formula	symmetry	method	result
Ga3AlP3Sb	Cm	DFT-PBEsol	unit-cell volume (16 atoms) 353.3 Å³
BaSeF	C2/m	r2SCANh	unit cell volume 607.0 Å³; number of atoms in the cell 24
Hg2GeO4	Fddd	DFT (r2SCAN)	unit cell volume 830.5 Å³; number of atoms in the cell 56
ZrPtSi	Pnma	PET-MAD-S 1.6 (machine-learned potential)	unit cell volume (Z = 4) 196.6 Å³
InGaSeTe	P-3m1	r2SCAN+rVV10	cell volume V 239.4 Å³; number of atoms in the cell 8
SnSiO4	C2	MACE-MPA-0 (machine-learned potential)	unit-cell volume 445.4 Å³; number of formula units Z 4; volume per atom 18.56 Å³
Nb3Co2NiSi3	P3m1	DFT (r2SCAN)	conventional cell volume (9 atoms) 135.7 Å³; volume per atom 15.08 Å³
YAsSe	Pnma	DFT-PBE	conventional cell volume 271.8 Å³; number of atoms in the cell 12; volume per atom 22.65 Å³
Mg2ZnO3	R3m	DFT (r2SCAN)	cell volume (hexagonal axes) 212.6 Å³; number of atoms in the cell 18
Mg4Nb2O9	P-3c1	DFT-PBEsol	conventional cell volume (30 atoms) 322.9 Å³
Co5Si3	P6_3/mcm	DFT (r2SCAN)	volume of the conventional unit cell 174.9 Å³; number of atoms in the cell 16
Cs4SiTe4	P-43n	r2SCAN+rVV10	unit-cell volume (72 atoms) 3420 Å³; volume per atom 47.50 Å³
Pb4S2SeTe	I-42m	MACE-MPA-0 (machine-learned potential)	unit cell volume 642.9 Å³; number of atoms in the cell 16; volume per atom 40.18 Å³
Mg2Sc2Cu	I4/mmm	SevenNet-0 (machine-learned potential)	volume of the unit cell (Z = 2) 212.2 Å³; volume per atom 21.22 Å³
Ni2AuSb	Fm-3m	MACE-MPA-0 (machine-learned potential)	unit-cell volume 241.8 Å³; number of formula units Z 4
C18H28Cl2F10P2Pd	P-1	r2SCAN+rVV10	cell volume (61 atoms) 608.8 Å³